At the r2SCAN level, a (0001) slab of BiScO3 [R-3] shows an energy of adsorption of H2O of -0.48 eV.